Simulation summary

As2InSe4Cl [C2/m] by GGA-PBEsol => average nearest-neighbor distance at the 8-coordinate As site 2.942 Å